| crystal | symmetry | theory | net moment [μB per formula unit] |
|---|---|---|---|
| Al6HSc2 | #44 | r2SCAN | 0.00 |